TlBiS$_{2}$(10$\bar{1}$4) (R$\bar{3}$m)/PbS(100) (Fm$\bar{3}$m) heterointerface by r²SCAN+rVV10 with HSE06 band edges → valence band offset E$_{v}$(film) − E$_{v}$(substrate) -0.213 eV, conduction band offset E$_{c}$(film) − E$_{c}$(substrate) -0.260 eV
C$_{12}$H$_{17}$ClN$_{4}$O [No. 2] by r²SCAN+rVV10 → second-order elastic constant C$_{44}$ 9.5 GPa, second-order elastic constant C$_{55}$ 2.9 GPa, second-order elastic constant C$_{66}$ 7.6 GPa, second-order elastic constant C$_{14}$ -2.8 GPa, second-order elastic constant C$_{15}$ 0.6 GPa, second-order elastic constant C$_{16}$ -5.0 GPa